Computed values

## AgPb2Br5 (C2/c, No. 15), at 2 GPa
DFT (PBEsol) results
lowest optical phonon at the zone centre (negative if imaginary): 18.39 cm⁻¹
mean electronic relative permittivity: 6.914
long-wavelength refractive index (mean over directions): 2.630